First-principles data

ScHf2Sb (Cmcm), (100) surface by r2SCAN (remark: on (100), next to Hf) -> E_ads(dissociated H2O, adjacent fragments, r2SCAN) -3.83 eV